Computed values

Task: estimate the r²SCAN result for monoclinic Sc<sub>4</sub>Ni<sub>3</sub>C<sub>5</sub> (scandium nickel carbide) (space group C2/m).
Answer: orbital-resolved DOS at E<sub>F</sub> for Sc 3d (eV⁻¹ per Sc atom) 0.49, orbital-resolved DOS at E<sub>F</sub> for Ni 3d (eV⁻¹ per Ni atom) 0.40 and orbital-resolved DOS at E<sub>F</sub> for C 2p (eV⁻¹ per C atom) 0.17

Q: What does r²SCAN give for monoclinic Sc<sub>4</sub>Ti<sub>2</sub>Si<sub>3</sub>N<sub>3</sub> (space group C2/c)?
A: The orbital-resolved DOS at E<sub>F</sub> for Sc 3d (eV⁻¹ per Sc atom) is 0.35, the orbital-resolved DOS at E<sub>F</sub> for Ti 3d (eV⁻¹ per Ti atom) is 0.79, the orbital-resolved DOS at E<sub>F</sub> for Si 3p (eV⁻¹ per Si atom) is 0.11 and the orbital-resolved DOS at E<sub>F</sub> for N 2p (eV⁻¹ per N atom) is 0.038.